At the r2SCAN level, Rb6AlSb3 (space group P21/m) (remark: The slope is steeper than 3 meV/K, far beyond any that we have tested, so it's doubtful; By 300 K the gap moves by over half of itself, which is too much for a theory of second order) shows a hole polaron coupling constant α of 3.1 and an electron Fröhlich coupling constant of 1.2.
According to r2SCAN, ZnSnSbP (space group Cc) has a hole polaron coupling constant α of 0.098 and an electron Fröhlich coupling constant of 0.044.
According to r2SCAN, ordered In0.5Al0.5P (space group I-42d) has a hole polaron coupling constant α of 0.41 and an electron Fröhlich coupling constant of 0.32.